{"compound": "Ti4Mn4N", "space_group": "R-3m", "system": "double counting: fixed, bands: r2scan, kelvin: 600", "method": "r²SCAN+DMFT at 600 K with a fixed double counting", "percentage of magnetic-ion-derived states at the poorer edge of the DMFT gap E_g, reported as 0 if E_g is zero or set by a wide band [%]": 0.00, "electronic heat capacity coefficient by DMFT [mJ/(mol K²)]": 27.9}